| formula | symmetry | functional | mean onsite force constant of the magnesium atoms [N/m] | mean onsite force constant of the zirconium atoms [N/m] | mean onsite force constant of the hydrogen atoms [N/m] | mean onsite force constant of the phosphorus atoms [N/m] | mean onsite force constant of the oxygen atoms [N/m] |
|---|---|---|---|---|---|---|---|
| MgZr(PO4)2·4H2O | No. 2 | r²SCAN | 187 | 393 | 267 | 1013 | 423 |